Computed values

Task: estimate the DFT (r2SCAN) result for monoclinic K₃CoF₆ (tripotassium hexafluorocobaltate) (#14).
Answer: volume of the unit cell 310.6 Å³, number of atoms in the cell 20 and volume per atom 15.53 Å³

Q: What does EAM (force field) give for tetragonal PtPb₄ (#125) (remark: doubtful: it relaxed to a cell whose proportions differ from the given one's by over 8%)?
A: The unit cell volume is 291.5 Å³ and the number of formula units Z is 2.

Task: estimate the DFT (PBEsol) result for monoclinic Bi₂MoO₆ (#12).
Answer: unit cell volume 489.3 Å³ and number of formula units Z 4

Q: What does DFT (PBEsol) give for rhombohedral Zr₃O₂ (#167)?
A: The cell volume (hexagonal axes, 30 atoms) is 420.1 Å³ and the volume per atom is 14.00 Å³.

Task: estimate the DFT (PBE) result for K2PbF6 (Fm-3m).
Answer: unit cell volume 697.6 Å³ and number of formula units Z 4

Q: What does DFT (r2SCAN) give for monoclinic PdRh₄Pt₃Ag₄ (#8)?
A: The unit cell volume (24 atoms) is 366.6 Å³.

Task: estimate the PET-OMAD-S (machine-learned potential) result for AuInSn (F-43m).
Answer: volume of the conventional unit cell 287.8 Å³ and number of atoms in the cell 12

Q: What does PET-OMat-S (machine-learned potential) give for MgCdS2 (R-3m)?
A: The unit cell volume (hexagonal axes) is 233.0 Å³ and the number of formula units Z is 3.